DFT results

Calculations on Sr2NiPdIn4 [#38] with r²SCAN yield a nearest-neighbour Ni–In distance of 2.67 Å, a nearest-neighbour Pd–In distance of 2.79 Å, a nearest-neighbour Sr–Ni distance of 3.05 Å and a nearest-neighbour Sr–Pd distance of 3.07 Å.
Calculations on NpSn2Cl8 [C2/m] with r²SCAN+rVV10 shifted to the HSE06 gap yield a calculated energy difference ΔE (absorption onset minus band gap) of 0.18 eV, a photon energy hν at the 10 per micron onset of direct absorption of 3.33 eV, a direct optical absorption coefficient α at λ = 589 nm of 0.00 per μm and an ideal PCE at 0.5 μm absorber thickness (direct transitions only) of 7.0 %.
Calculations on Li on Mg's site in MgCd3S4 [P-43m] (in the growth that favours it most) with r²SCAN+rVV10 with HSE06 band edges yield a midgap formation energy of 0.36 eV.
Calculations on Hg2CdSeS2 [#36] with HSE06+D3 yield a calculated smallest valence-to-conduction band separation at the same k-point of 0.88 eV, a calculated band gap with SOC of 0.84 eV, a ρ of 7.04 g/cc and a signed distance to the hull of all other phases (positive above) of 23 meV/atom.